Computed values

hexagonal Th2Ta6O19 [P6_3/mcm] by r²SCAN -> Th 6d orbital occupancy per atom 1.3, Th 6d-band center vs. VBM (occupied states) -2.95 eV, Th 5f orbital occupancy per atom 0.7, Th 5f-band center vs. VBM (occupied states) -1.66 eV, Ta 5d orbital occupancy per atom 2.3, Ta 5d-band center vs. VBM (occupied states) -3.64 eV
orthorhombic Zr2Zn3In3 [Pmmm] by r²SCAN -> Zr 4d orbital occupancy per atom 3.6, centroid of the occupied Zr 4d PDOS (E_F = 0) -1.91 eV, Zn 3d orbital occupancy per atom 9.9, centroid of the occupied Zn 3d PDOS (E_F = 0) -7.47 eV, In 5s orbital occupancy per atom 1.2, centroid of the occupied In 5s PDOS (E_F = 0) -6.14 eV
Ca2Ni2Ag [Immm] by r²SCAN -> Ni 3d orbital occupancy per atom 9.1, centroid of the occupied Ni 3d PDOS (E_F = 0) -1.37 eV, Ag 4d orbital occupancy per atom 9.9, centroid of the occupied Ag 4d PDOS (E_F = 0) -5.14 eV
tetragonal CsBa2Mn2H11 [I4/mmm] by r²SCAN -> H 1s orbital occupancy per atom 1.5, centroid of the occupied H 1s PDOS (E_F = 0) -4.29 eV
tetragonal Nb5Pd4As4 [I4/m] by r²SCAN -> As 4p orbital occupancy per atom 3.6, centroid of the occupied As 4p PDOS (E_F = 0) -5.02 eV
orthorhombic Y2IrPtSi4 [Amm2] by r²SCAN -> Si 3p orbital occupancy per atom 2.9, centroid of the occupied Si 3p PDOS (E_F = 0) -3.99 eV
orthorhombic Pd14AgGe [Amm2] by r²SCAN -> Pd 4d orbital occupancy per atom 9.3, centroid of the occupied Pd 4d PDOS (E_F = 0) -2.49 eV, Ag 4d orbital occupancy per atom 9.8, centroid of the occupied Ag 4d PDOS (E_F = 0) -4.59 eV, Ge 4s orbital occupancy per atom 1.5, centroid of the occupied Ge 4s PDOS (E_F = 0) -8.92 eV
YZr4Ru5 [P4/mmm] by r²SCAN -> Y 4d orbital occupancy per atom 2.1, centroid of the occupied Y 4d PDOS (E_F = 0) -2.18 eV, Zr 4d orbital occupancy per atom 2.9, centroid of the occupied Zr 4d PDOS (E_F = 0) -2.74 eV, Ru 4d orbital occupancy per atom 7.4, centroid of the occupied Ru 4d PDOS (E_F = 0) -2.42 eV
rhombohedral Y8P3Te3S [R-3m] by r2SCAN+rVV10 -> Y 4d orbital occupancy per atom 2.1, P 3p orbital occupancy per atom 3.9, centroid of the occupied P 3p PDOS (E_F = 0) -3.43 eV, Te 5s orbital occupancy per atom 1.6, centroid of the occupied Te 5s PDOS (E_F = 0) -12.46 eV, Te 5p orbital occupancy per atom 4.5
Na(H3PO4)(HSO4) [P21] by r2SCAN+rVV10 -> O 2p orbital occupancy per atom 5.0, O 2p-band center vs. VBM (occupied states) -2.91 eV
rhombohedral Sc4RhCu2Zn [R-3m] by r²SCAN -> Sc 3d orbital occupancy per atom 1.9, centroid of the occupied Sc 3d PDOS (E_F = 0) -1.95 eV, Rh 4d orbital occupancy per atom 8.4, centroid of the occupied Rh 4d PDOS (E_F = 0) -2.81 eV, Cu 3d orbital occupancy per atom 9.7, centroid of the occupied Cu 3d PDOS (E_F = 0) -3.28 eV
LiBa2Pd4Bi3 [P-4m2] by r2SCAN+rVV10 -> Ba 5p orbital occupancy per atom 6.0, centroid of the occupied Ba 5p PDOS (E_F = 0) -13.64 eV, Pd 4d orbital occupancy per atom 9.5, centroid of the occupied Pd 4d PDOS (E_F = 0) -2.82 eV, Bi 6s orbital occupancy per atom 1.7, centroid of the occupied Bi 6s PDOS (E_F = 0) -11.14 eV